First-principles data

Boltzmann equation in r²SCAN+rVV10, with C's mass set to 36 run on Er2CTe (space group #194), temperature: 300, mass of: C, mass: 36.0 finished: mean width of the phonons, as a share of their frequency, at 300 K by the Boltzmann equation in r2SCAN, with one element's mass changed = 2.24 %, share of the lattice thermal conductivity that is tunnelling between modes at 300 K by the Boltzmann equation in r2SCAN, with one element's mass changed = 3.14 %, share of the heat-carrying phonons' scattering that is by four-phonon collisions at 300 K by the Boltzmann equation in r2SCAN, with one element's mass changed = 5.6 %, free path beyond which half of the heat is carried at 300 K by the Boltzmann equation in r2SCAN, with one element's mass changed = 16.3 nm